Simulation summary

UHg3F6 (P-31m) was studied in r2SCAN+rVV10, where its width of the hyperbolic region equals 3.30 eV and its mean interband ε″ (800–2500 nm) equals 0.62.
Within r2SCAN, SrPt$_2$ZnSi$_2$ (P-3m1) is found to have a width of the hyperbolic region of 1.83 eV and a mean interband ε″ (800–2500 nm) of 17.
Within r2SCAN, Hf$_2$Ni$_6$Ge (P-3m1) is found to have a width of the hyperbolic region of 0.00 eV and a mean interband ε″ (800–2500 nm) of 45.
Within r2SCAN+rVV10, SnTe2 (P21/m) is found to have a width of the hyperbolic region of 0.00 eV and a mean interband ε″ (800–2500 nm) of 44.
Within r2SCAN, Sr$_4$Ca$_4$Mg (I4/mmm) is found to have a width of the hyperbolic region of 0.00 eV and a mean interband ε″ (800–2500 nm) of 23.
La$_2$Pd$_4$InSn (P-3m1) was studied in r2SCAN, where its width of the hyperbolic region equals 0.00 eV and its mean interband ε″ (800–2500 nm) equals 28.
SrIrAl$_2$ (R3m) was studied in r2SCAN, where its width of the hyperbolic region equals 0.23 eV and its mean interband ε″ (800–2500 nm) equals 27.
Ag6GaAl5 (C2/m) was studied in r2SCAN, where its width of the hyperbolic region equals 0.00 eV and its mean interband ε″ (800–2500 nm) equals 41.
Within r2SCAN, SrPtGa$_2$ (Cmcm) is found to have a width of the hyperbolic region of 0.00 eV and a mean interband ε″ (800–2500 nm) of 30.
Ca$_2$ZnGa (Amm2) was studied in r2SCAN, where its width of the hyperbolic region equals 0.00 eV and its mean interband ε″ (800–2500 nm) equals 30.
Ti6Sn2As (P-62m) was studied in r2SCAN, where its width of the hyperbolic region equals 0.00 eV and its mean interband ε″ (800–2500 nm) equals 42.
Within r2SCAN, RhPdSb (P4/nmm) is found to have a width of the hyperbolic region of 0.00 eV and a mean interband ε″ (800–2500 nm) of 28.
CaLaMg$_2$In$_2$ (P-3m1) was studied in r2SCAN, where its width of the hyperbolic region equals 0.00 eV and its mean interband ε″ (800–2500 nm) equals 32.
Pt$_2$NiAl (Cmmm) was studied in r2SCAN, where its width of the hyperbolic region equals 0.00 eV and its mean interband ε″ (800–2500 nm) equals 32.
ordered PdSn$_{0.75}$Ge$_{0.25}$ (Pm) was studied in r2SCAN, where its width of the hyperbolic region equals 0.00 eV and its mean interband ε″ (800–2500 nm) equals 32.
Cu$_3$Zn$_2$ (C2/m) was studied in r2SCAN, where its width of the hyperbolic region equals 0.00 eV and its mean interband ε″ (800–2500 nm) equals 16.